Computed values

Formula & Symmetry & Functional & KR (300 K, r2SCAN+U) [GPa] \\
\hline
Na4NiO4 & P-1 & r2SCAN+U, Reuss's bound at 300 K & 51.3 \\